Calculated properties

RPBE predicts that the (111) face of L12 Ni3Ge (slab: large) has an adsorption energy of F by RPBE of -0.13 eV.